We ran r2SCAN+U on NiK₂O₂ (101) [I4/mmm] (K termination above O, from the bulk band edges) and found that its valence band maximum below the vacuum level is 3.68 eV.